First-principles data

CoIr$_{3}$ in Pmmm
functional: r²SCAN
stiffness coefficient c$_{44}$: 216 GPa
stiffness coefficient c$_{55}$: 121 GPa
stiffness coefficient c$_{66}$: 251 GPa

ZrPd$_{2}$ in I4/mmm
functional: r²SCAN
stiffness coefficient c$_{11}$: 181 GPa
stiffness coefficient c$_{12}$: 179 GPa
stiffness coefficient c$_{13}$: 118 GPa
stiffness coefficient c$_{33}$: 264 GPa
stiffness coefficient c$_{44}$: 57.8 GPa
stiffness coefficient c$_{66}$: 94.0 GPa